First-principles data

Zr2LiAu in P4/mmm; r2SCAN; unit cell volume (Z = 1) 75.61 Å³
Ge2Hf3Ti in #42; HSE06; unit cell volume (24 atoms) 445.3 Å³
B4Co3Fe4Pd in #38; r2SCAN; unit cell volume (Z = 2) 225.0 Å³
As5CTa6 in #38; optPBE-vdW; unit cell volume (Z = 2) 426.6 Å³